Calculations on TiSi (Cmcm, #63) with PBEsol yield a unit cell volume (8 atoms) of 116.1 Å³.
Calculations on Ca6GeO8 (Fm-3m, #225) with rigid-ion Morse (force field) yield a unit cell volume of 835.4 Å³, a number of atoms in the cell of 60 and a volume per atom of 13.92 Å³.
Calculations on Pt2LaZn (P4/mmm) with PW91 yield a unit cell volume of 78.64 Å³, a number of atoms in the cell of 4 and a volume per atom of 19.66 Å³.
With rVV10, we obtain for BaBi2Te4 (R-3m) a unit cell volume (hexagonal axes) of 804.7 Å³ and a number of formula units Z of 3.
Calculations on TaAu3Te4 (P-42m, #111) with r2SCAN yield a unit cell volume of 230.9 Å³ and a number of formula units Z of 1.
With PBEsol, we obtain for TiMo (Pm-3m, #221) a unit cell volume of 30.52 Å³ and a number of atoms in the cell of 2.
Calculations on CsCl-type AlCo with SevenNet-0 (machine-learned potential) yield a unit cell volume (Z = 1) of 23.27 Å³.
Calculations on ordered Hf0.25Ti0.5Zr0.25O2 (Amm2, #38) with PBEsol yield a unit cell volume of 248.0 Å³ and a number of atoms in the cell of 24.